Crystal & Symmetry & Functional & Lowest optical phonon frequency at Γ (imaginary shown as negative) [cm^-1] & Orientation-averaged linear thermal expansion coefficient αL(300 K) [ppm/°C] & Grüneisen parameter at 300 K & Cp(300 K) [J/(mol K)] & Entropy at 298.15 K [J/(mol K)] \\
\hline
LaPdBi & #216 & PET-OMAD-S (machine-learned potential) & 103.3 & 13.48 & 1.826 & 75.12 & 139.80 \\